DFT results

Crystal; Space group; System; Functional; Remark; Result
FrScCr₂O₈; P3̄, no. 147; -; r²SCAN+U; -; "average Bader charge of Fr 0.95 e; average Bader charge of Sc 2.19 e; average Bader charge of Cr 2.23 e; average Bader charge of O -0.95 e"
Ca3As2P; P-62m; -; r²SCAN+rVV10; -; "vibrational free energy at 50 K 33 meV/atom; vibrational free energy at 100 K 30 meV/atom; vibrational free energy at 200 K 13 meV/atom; vibrational free energy at 298 K -15 meV/atom; vibrational free energy at 600 K -143 meV/atom; vibrational free energy at 1000 K -371 meV/atom"
MnN; F4̄3m, no. 216; -; r²SCAN; -; formation energy per atom -0.44 eV per atom
PdPTe; Pbcn; -; r²SCAN+rVV10; -; "electron effective mass along c 0.43 m_e; electron effective mass along [010] 0.79 m_e; m_e*[100] 1.6 m_e"
Sr₂PdPt₃Ge₄; P4̄m2, no. 115; -; r²SCAN; -; "EFG V_zz (Sr) 1.24 ×10²¹ V/m²; electric field gradient asymmetry η at the strontium nucleus 0.70; magnitude of e²qQ/h at the Sr site 9.13 MHz; highest pure quadrupole resonance frequency of strontium 1.46 MHz; EFG V_zz (Pd) 6.41 ×10²¹ V/m²; electric field gradient asymmetry η at the palladium nucleus 0.00"
CsMg₃ZnP₃; Pmm2, no. 25; -; r²SCAN; -; calculated direct gap E_g^dir 1.79 eV
LaMg₂PtSi; I4mm, no. 107; -; r²SCAN; -; "minimum platinum–silicon bond distance d_min 2.42 Å; minimum magnesium–platinum bond distance d_min 2.70 Å; minimum lanthanum–silicon bond distance d_min 3.22 Å"
Ni₂AuAl; P4/mmm, no. 123; -; r²SCAN; -; "magnitude of e²qQ/h at the Al site 0.820 MHz; highest pure quadrupole resonance frequency of aluminum 0.246 MHz"
GdCu2O4; C2/c; -; r²SCAN; -; "C44 64.6 GPa; C55 68.6 GPa; C66 66.6 GPa; C15 -30.6 GPa; C25 -3.6 GPa; C35 21.2 GPa"
fluorite-type CaF₂; Fm3̄m, no. 225; diffusion of interstitial palladium, q=0; r²SCAN; -; barrier to long-range migration in three dimensions 0.77 eV
Sb₂S₃; C2/m, no. 12; antisite sulfur on the antimony sublattice, 4i position, fractional coordinates 0.01, 0, 0.29; DD-RSH-CAM; -; "(+1/-1) thermodynamic transition level above the valence band edge 0.68 eV; (+1/-1) thermodynamic transition level below the conduction band edge 1.15 eV"
TaVMn; Imma, no. 74; -; r²SCAN; -; "logarithmic volume derivative of the magnetic moment 3.69; inverse volume compressibility 188 GPa"
RbKZnSn; P2₁/m, no. 11; -; r²SCAN shifted to the HSE06 gap; -; "refractive index for 589 nm light polarised at an angle of 36° to the a-axis 3.43; n_b(589 nm) 4.39; principal index of refraction at λ = 589 nm with vibration direction 53° from c 4.98"
hexagonal La2O3; P-3m1; Hf on La's site next to a vacancy of La; HSE; the host may rearrange around v_La(-1); E_b (energy cost of separating the pair) for Hf_La⁺¹ + V_La⁻¹ ⇌ (Hf_La-V_La)⁰ 0.90 eV
MgLa₂CrO₆; R3̄, no. 148; -0.8% (0001) biaxial strain; GGA-PBEsol; -; calculated VBM–CBM gap 0.00 eV
LaAg₃Se₃; R3̄, no. 148; -; r²SCAN + spin-orbit coupling; -; "conductivity-to-relaxation-time ratio (undoped, a direction, 900 K) 0.0015 ×10¹⁸ per Ω m s; ratio of c-axis electrical conductivity to relaxation time at 900 K without doping 0.0018 ×10¹⁸ per Ω m s"
Hf₂GaN; P6₃/mmc, no. 194; -; r²SCAN; -; electronic DOS in a window of about ±0.2 eV centered on the Fermi energy 0.279 states/eV per atom
RbBiSeTe; R3m; -; GGA-PBEsol; -; B_0 31 GPa
diamond cubic Si; -; defect pair of germanium at a substitutional site and indium at a substitutional site; HSE; Ge_Si–In_Si(0) may not be converged; "acceptor ionization energy (0/-1) 0.22 eV; (0/-1) thermodynamic transition level below the conduction band edge 0.93 eV"
NdCrOSeS; C2/m; temperature: 300; Boltzmann equation in the hybrid HSE06; -; "average fractional linewidth Γ/ω at T = 300 K from the HSE06 phonon BTE 0.91 %; relative coherence contribution to the lattice thermal conductivity at 300 K (BTE, HSE06) 1.75 %"
Be₂V₂O₇; C2/c, no. 15; -; r²SCAN shifted to the HSE06 gap; -; "threshold energy for direct absorption of 1 per micrometer 4.44 eV; calculated onset energy in excess of the band gap E_g 0.05 eV; threshold energy for direct absorption of 10 per micrometer 4.54 eV; 589 nm absorption coefficient due to k-conserving transitions 0.00 per μm; limiting efficiency of a 0.5-micrometre-thick solar cell based on the direct absorption spectrum 0.0 %"
MgCrMn₂B₄; Pmmm, no. 47; -; GGA-PBEsol; -; formation energy per atom -0.41 eV per atom
Pt7SnSb2; I4/mmm; (100) surface, 4.0 Å film; rev-vdW-DF2; doubtful: it includes the strain energy of another functional's geometry; surface energy per unit area 1.40 J m-2
MgFeVMo₃O₁₄; P1, no. 1; -; r²SCAN+U; -; magnetic moment per atom 0.00 μB per atom
Co3NiSn2; P-3; -; r²SCAN; -; formation energy per atom 0.08 eV per atom
C6H14F4HfN2O2; C2/c; -; r²SCAN + spin-orbit coupling; -; band gap E_g including spin-orbit coupling (r2SCAN) 5.09 eV
CaPdP₂O₇; Imma, no. 74; palladium vacancy, optimal growth conditions for forming the defect; r²SCAN with HSE06 band edges; further charges may be stable; formation energy with the Fermi level at midgap 0.96 eV
Na₄CaGe₂Se₆; C2, no. 5; -; r²SCAN+rVV10 shifted to the HSE06 gap; -; "n_∞ 2.29; electronic contribution to the dielectric constant 5.27; n at 589 nm 2.45; Δn (long-wavelength limit) 0.113; optical birefringence at 589 nm 0.095; constringence 9.5"
La0.25Y0.75NbO4; C2/c; random alloy; HSE; -; "E_c(k ≈ (0.11, 0.01, 0.38)) − E_VBM 5.28 eV; E_c(k ≈ (0.01, 0, 0.31)) − E_VBM 5.37 eV; E_c(k ≈ (0.8, 0, −0.34)) − E_VBM 5.50 eV"
KLaNb6Cl18; R3; -; r²SCAN+rVV10; -; formation energy per atom -1.86 eV per atom
Cs2Ta2TeSSe4; P1; on the lattice of Cs2V2TeSSe4; r²SCAN; -; lowest zone-centre optic mode frequency (negative when imaginary) 32.12 1/cm
TlAuGeTe₃; P4/mcc, no. 124; temperature: 300; Boltzmann equation in r²SCAN; -; "average frequency-normalised phonon linewidth at 300 K (Boltzmann transport, r2SCAN) 4.97 %; off-diagonal fraction κ_OD/κ_L at 300 K (BTE, r2SCAN) 39.61 %"